{"formula": "Bi3As", "sg": "R3m, No. 160", "xc": "r2SCAN+rVV10", "interband ε2 at 0.5 eV": 90, "interband ε2 at 0.75 eV": 64, "interband ε2 at 1 eV": 55, "interband ε2 at 1.25 eV": 59, "interband ε2 at 1.5 eV": 55, "interband ε2 at 2 eV": 48}
{"formula": "Au9Sr2Ba", "sg": "R-3m, No. 166", "xc": "DFT-r2SCAN", "interband ε2 at 3 eV": 6.3, "interband ε2 at 5 eV": 5.0}
{"formula": "Cu7Pd5", "sg": "C2/m, No. 12", "xc": "DFT-r2SCAN", "interband ε2 at 3 eV": 10, "interband ε2 at 5 eV": 6.0}
{"formula": "TaCoIr2", "sg": "P4/mmm", "xc": "DFT-r2SCAN", "interband ε2 at 3 eV": 35, "interband ε2 at 5 eV": 11}
{"formula": "Au5La4Ca", "sg": "P4/mmm, No. 123", "xc": "DFT-r2SCAN", "interband ε2 at 3 eV": 3.9, "interband ε2 at 5 eV": 8.6}
{"formula": "AlHfRu2", "sg": "Fm-3m, No. 225", "xc": "DFT-r2SCAN", "interband ε2 at 0.5 eV": 66, "interband ε2 at 0.75 eV": 11, "interband ε2 at 1 eV": 18, "interband ε2 at 1.25 eV": 9.2, "interband ε2 at 1.5 eV": 6.2, "interband ε2 at 2 eV": 17}
{"formula": "TiHf3As4", "sg": "P3m1, No. 156", "xc": "DFT-r2SCAN", "interband ε2 at 0.5 eV": 53, "interband ε2 at 0.75 eV": 43, "interband ε2 at 1 eV": 36, "interband ε2 at 1.25 eV": 32, "interband ε2 at 1.5 eV": 25, "interband ε2 at 2 eV": 16}
{"formula": "RuCoMn2", "sg": "P4/mmm, No. 123", "xc": "DFT-r2SCAN", "interband ε2 at 3 eV": 21, "interband ε2 at 5 eV": 7.4}
{"formula": "Bi3Ca", "sg": "Cmcm, No. 63", "xc": "r2SCAN+rVV10", "interband ε2 at 3 eV": 9.0, "interband ε2 at 5 eV": 4.3}
{"formula": "Ga9Ru5Sm2", "sg": "I4/mmm, No. 139", "xc": "DFT-r2SCAN", "interband ε2 at 3 eV": 12, "interband ε2 at 5 eV": 14}
{"formula": "Heusler TiCo2Si", "xc": "DFT-r2SCAN", "interband ε2 at 3 eV": 34, "interband ε2 at 5 eV": 9.8}
{"formula": "Pd4SrP2", "sg": "Cmmm, No. 65", "xc": "DFT-r2SCAN", "interband ε2 at 3 eV": 11, "interband ε2 at 5 eV": 4.9}
{"formula": "Sc3ZnN", "sg": "Pm-3m", "xc": "DFT-r2SCAN", "interband ε2 at 3 eV": 9.0, "interband ε2 at 5 eV": 7.7}
{"formula": "La2Co2Si", "sg": "C2/c", "xc": "DFT-r2SCAN", "interband ε2 at 3 eV": 15, "interband ε2 at 5 eV": 7.7}
{"formula": "ErHCl", "sg": "R-3m, No. 166", "xc": "r2SCAN+rVV10", "interband ε2 at 3 eV": 6.7, "interband ε2 at 5 eV": 0.60}
{"formula": "HoSnGe", "sg": "Cmcm", "xc": "DFT-r2SCAN", "interband ε2 at 0.5 eV": 57, "interband ε2 at 0.75 eV": 39, "interband ε2 at 1 eV": 24, "interband ε2 at 1.25 eV": 21, "interband ε2 at 1.5 eV": 20, "interband ε2 at 2 eV": 17}
{"formula": "ZrMo3", "sg": "P4/mmm", "xc": "DFT-r2SCAN", "interband ε2 at 3 eV": 23, "interband ε2 at 5 eV": 15}
{"formula": "As3P", "sg": "Pmm2, No. 25", "xc": "DFT-r2SCAN", "interband ε2 at 3 eV": 20, "interband ε2 at 5 eV": 10}
{"formula": "Sn3WNb12", "sg": "Pmmm, No. 47", "xc": "DFT-r2SCAN", "interband ε2 at 3 eV": 19, "interband ε2 at 5 eV": 11}
{"formula": "AlRu2Sc8", "sg": "Imm2, No. 44", "xc": "DFT-r2SCAN", "interband ε2 at 0.5 eV": 59, "interband ε2 at 0.75 eV": 42, "interband ε2 at 1 eV": 26, "interband ε2 at 1.25 eV": 23, "interband ε2 at 1.5 eV": 22, "interband ε2 at 2 eV": 21}
{"formula": "ZnPt8Pd2", "sg": "C2/m, No. 12", "xc": "DFT-r2SCAN", "interband ε2 at 3 eV": 12, "interband ε2 at 5 eV": 4.8}
{"formula": "In2AgSr", "sg": "Cmcm, No. 63", "xc": "DFT-r2SCAN", "interband ε2 at 3 eV": 12, "interband ε2 at 5 eV": 3.2}
{"formula": "Ag2MgSr", "sg": "P63/mmc, No. 194", "xc": "DFT-r2SCAN", "interband ε2 at 3 eV": 2.9, "interband ε2 at 5 eV": 3.5}
{"formula": "Th2Ge", "sg": "I4/mcm, No. 140", "xc": "DFT-r2SCAN", "interband ε2 at 0.5 eV": 60, "interband ε2 at 0.75 eV": 62, "interband ε2 at 1 eV": 48, "interband ε2 at 1.25 eV": 41, "interband ε2 at 1.5 eV": 37, "interband ε2 at 2 eV": 28}